Task: estimate the r²SCAN+rVV10 result for GeSe4 [P-4].
Answer: magnetic moment per formula unit 0.00 μB

Q: What does r²SCAN+rVV10 give for AgBi3 [P3m1]?
A: The magnetic moment per formula unit is 0.00 μB.